First-principles data

Q: What does r2SCAN meta-GGA give for RbPd2O3 in R-3m?
A: The electron effective mass m* is 4.90 m0.

Task: estimate the HSE06+D3(BJ) result for C2H6O6 in P21/c.
Answer: electron effective mass m* 3.43 m0

Q: What does SCAN+rVV10 give for TiS$_{3}$ in #11?
A: The electron effective mass m* is 0.85 m0.

Task: estimate the vdW-DF result for Pb$_{2}$LaNbO$_{6}$ in #87.
Answer: electron effective mass m* 0.35 m0

Task: estimate the r2SCAN meta-GGA result for SrCeN2 in R-3m (remark: doubtful).
Answer: electron effective mass m* 6.96 m0

Q: What does r2SCAN+U give for Cd$_{2}$NiTeO$_{6}$ in #14?
A: The electron effective mass m* is 0.25 m0.

Q: What does DFT (PBEsol) give for CaZn4S4Se in R3m?
A: The electron effective mass m* is 0.17 m0.

Task: estimate the DFT (PBEsol) result for Ba$_{2}$Bi$_{2}$O$_{5}$ in #14 (at 4.5 GPa).
Answer: electron effective mass m* 0.54 m0

Task: estimate the r2SCAN+U result for Li$_{2}$InCrO$_{4}$ in #119.
Answer: electron effective mass m* 1.00 m0

Q: What does r2SCAN+rVV10 give for NaTl$_{2}$YCl$_{6}$ in #148?
A: The electron effective mass m* is 0.75 m0.

Task: estimate the DFT-LDA result for Sr$_{4}$As$_{2}$BrI in #166.
Answer: electron effective mass m* 0.37 m0

Task: estimate the r2SCAN+rVV10 result for Ca$_{2}$Sn$_{2}$Se$_{5}$ in #36.
Answer: electron effective mass m* 0.20 m0

Q: What does r2SCAN+U+rVV10 give for Tl$_{2}$MnBr$_{3}$F in #71?
A: The electron effective mass m* is 0.39 m0.

Task: estimate the r2SCAN meta-GGA result for SrPt$_{3}$O$_{6}$ in #65.
Answer: electron effective mass m* 1.90 m0

Q: What does r2SCAN+U give for Cu$_{2}$CoF$_{9}$ in #12?
A: The electron effective mass m* is 1.90 m0.

Task: estimate the r2SCAN meta-GGA result for SrBi2Ga2O7 in R32.
Answer: electron effective mass m* 0.90 m0